DFT results

## monoclinic F7 Sr1 V1 (P21/m)
r2SCAN results
electron effective mass: 35.00 m₀

## orthorhombic CH4N2Se (P21212), under 1 GPa pressure
rVV10 results
electron effective mass: 1.19 m₀

## monoclinic H2 K2 S1 Se1 (Pm)
r2SCAN results
electron effective mass: 0.40 m₀

## tetragonal Cl1 I2 Mn1 Rb1 (P4/mmm)
r2SCAN+U+rVV10 results
electron effective mass: 0.31 m₀

## monoclinic ferric borate (P21/c)
r2SCAN+U results
electron effective mass: 37.00 m₀

## tetragonal Cd1 S4 Sn1 Tl2 (I-42m)
r2SCAN+rVV10 results
electron effective mass: 0.47 m₀

## CaLa2MoO6 (P21/c)
r2SCAN+U results
electron effective mass: 21.00 m₀

## KNa4CuO2Se (P4/mmm)
r2SCAN results
electron effective mass: 0.77 m₀

## cubic Be3 Cd4 O12 S1 Si3 (P-43n)
r2SCAN results
electron effective mass: 0.45 m₀

## monoclinic C10H6B2F4N4 (C2/m)
HSE06+D3 results
electron effective mass: 3.13 m₀

## Am2Sn2O7 (Fd-3m)
r2SCAN results
electron effective mass: 5.20 m₀

## In2S3 (R-3c)
LDA results
remark: doubtful: the gap is so narrow that the bands may be inverted
electron effective mass: 0.06 m₀

## rhombohedral H2 I1 Tb1 (R-3m)
r2SCAN+rVV10 results
electron effective mass: 1.20 m₀

## C9H15NO3 (P21)
r2SCAN+rVV10 results
electron effective mass: 19.00 m₀

## monoclinic Ag1 Bi2 F1 O3 (P21/m)
r2SCAN+rVV10 results
electron effective mass: 0.80 m₀

## tetragonal Ag1 F11 Ir2 (I4/mcm)
r2SCAN results
electron effective mass: 7.80 m₀

## 4H-barium manganese trioxide
r2SCAN+U results
electron effective mass: 2.20 m₀

## triclinic F11 Li1 O1 V4 (P1)
r2SCAN+U results
electron effective mass: 8.50 m₀

## RbCu2Cl2I (P21/m)
r2SCAN results
electron effective mass: 0.41 m₀

## C16H16CuN2S4 (P21/c)
r2SCAN+rVV10 results
electron effective mass: 16.00 m₀

## MgAgAlSe3 (Cm)
LDA results
electron effective mass: 0.14 m₀

## zinc-blende magnesium selenide (F-43m)
PBEsol+D3(BJ) results
electron effective mass: 0.19 m₀

## monoclinic Bi14 Mo5 O36 (C2)
r2SCAN results
electron effective mass: 7.70 m₀

## orthorhombic Hf1 Sr2 Te4 (Pbam)
r2SCAN results
electron effective mass: 0.46 m₀

## Eu2H3Br (P-3m1)
r2SCAN results
electron effective mass: 0.59 m₀

## trigonal Er1 O8 P2 Rb3 (P-3m1)
r2SCAN results
electron effective mass: 0.47 m₀

## triclinic C15H20O3 (P-1)
r2SCAN+rVV10 results
electron effective mass: 11.00 m₀

## NiV2F12 (P-1)
r2SCAN+U+rVV10 results
electron effective mass: 25.00 m₀

## monoclinic Y4Al2O9
r2SCAN results
electron effective mass: 0.52 m₀

## K2Mg2SbAs (P4mm)
r2SCAN+rVV10 results
electron effective mass: 0.22 m₀

## monoclinic Al3 Ga2 N5 (C2/m)
PBEsol results
remark: doubtful
electron effective mass: 0.35 m₀

## orthorhombic Na2 S2 Zn1 (Ibam)
r2SCAN results
electron effective mass: 0.28 m₀